| Compound | Symmetry | Method | Result |
|---|---|---|---|
| AgCuSn | I4/mmm, no. 139 | DFT-r2SCAN | unit cell volume (12 atoms) 214.8 Å³; volume per atom 17.90 Å³ |
| BiLi6N | P-6m2, no. 187 | PET-OMat-S (machine-learned potential) | unit cell volume 123.1 Å³; number of atoms in the cell 8; volume per atom 15.39 Å³ |
| AuRuTi4 | P4/mmm, no. 123 | PET-OMat-S (machine-learned potential) | unit cell volume (6 atoms) 97.79 Å³; volume per atom 16.30 Å³ |
| Hf3N2Zr | Cc, no. 9 | DFT-PBE | unit cell volume 377.5 Å³; number of formula units Z 4 |
| Mg4MoRh5 | P4/mmm, no. 123 | DFT-r2SCAN | unit cell volume 146.4 Å³; number of atoms in the cell 10 |
| MnP-type platinum monosilicide | - | PET-OMAD-S (machine-learned potential) | unit cell volume (8 atoms) 118.9 Å³ |
| Ge3Ni3PtSi | Pm, no. 6 | DFT-r2SCAN | unit cell volume 110.1 Å³; number of atoms in the cell 8 |
| half-Heusler LuPdBi | F-43m | r²SCAN+rVV10 | unit cell volume 284.0 Å³; number of atoms in the cell 12 |
| Mo3N4Nb | P-3m1, no. 164 | PET-OMAD-S (machine-learned potential) | unit cell volume 79.89 Å³; number of formula units Z 1 |
| Fe2MnPd | Fm-3m | rVV10 | unit cell volume 213.0 Å³; number of formula units Z 4; volume per atom 13.31 Å³ |
| CuKMn3P3 | Pmmn, no. 59 | DFT-r2SCAN | unit cell volume (Z = 2) 300.0 Å³ |
| YPdPt6Al4 | I-4m2 | DFT-r2SCAN | unit cell volume 367.7 Å³; number of formula units Z 2 |
| CsF6FeZn | Imma, no. 74 | r²SCAN+U | unit cell volume 567.7 Å³; number of atoms in the cell 36 |
| BrFTl2 | P4/mmm, no. 123 | PET-MAD-S 1.6 (machine-learned potential) | unit cell volume 124.5 Å³; number of atoms in the cell 4 |
| MoN2Ti | P-3m1, no. 164 | DFT (LDA) | unit cell volume 37.93 Å³; number of formula units Z 1 |
| AsKSe2 | Cc, no. 9 | SCAN | unit cell volume 1005 Å³; number of formula units Z 8; volume per atom 31.42 Å³ |
| ZrNb3C4 | R-3m | DFT-r2SCAN | unit cell volume (hexagonal axes, 24 atoms) 279.7 Å³ |
| NbSi8Ti4Zr3 | Pmm2, no. 25 | DFT-PBE | unit cell volume 257.4 Å³; number of formula units Z 1 |
| Sn2S3Te | R-3m | SevenNet-l3i5 (machine-learned potential) | unit cell volume (hexagonal axes) 976.9 Å³; number of atoms in the cell 36 |
| AgAu2Zn4 | C2/m, no. 12 | DFT-r2SCAN | unit cell volume 232.9 Å³; number of formula units Z 2; volume per atom 16.64 Å³ |
| N2TiW | Pmm2, no. 25 | rSCAN | unit cell volume (Z = 1) 39.37 Å³ |
| C14H8Fe2N2O8Se2 | P2_1, no. 4 | r²SCAN+rVV10 | unit cell volume (Z = 2) 874.8 Å³ |
| Ba2CuInS4 | Pna2_1, no. 33 | DFT-r2SCAN | unit cell volume (32 atoms) 826.2 Å³ |
| NTaTi | Cmmm, no. 65 | PW91 | unit cell volume (12 atoms) 156.7 Å³ |
| BiInSb2Se6 | Cm | r²SCAN+D3(BJ) | unit cell volume 547.2 Å³; number of formula units Z 2; volume per atom 27.36 Å³ |
| MnNa2ScSe4 | P2/m, no. 10 | DFT-r2SCAN | unit cell volume 177.9 Å³; number of formula units Z 1; volume per atom 22.23 Å³ |
| CMoN2Nb2 | P-6m2, no. 187 | DFT (LDA) | unit cell volume 62.78 Å³; number of atoms in the cell 6 |
| wurtzite cadmium(II) selenide | - | SevenNet-l3i5 (machine-learned potential) | unit cell volume 119.9 Å³; number of atoms in the cell 4 |
| FeNbSi | Pnma, no. 62 | DFT-r2SCAN | unit cell volume (12 atoms) 166.4 Å³; volume per atom 13.87 Å³ |
| Cs3KMoO8W | P3m1, no. 156 | PET-OMat-S (machine-learned potential) | unit cell volume 326.6 Å³; number of atoms in the cell 14 |
| INaNiO6 | P312, no. 149 | DFT-r2SCAN | unit cell volume (Z = 1) 109.4 Å³ |
| lithium metahafnate | Cmmm, no. 65 | WC | unit cell volume (Z = 2) 127.1 Å³ |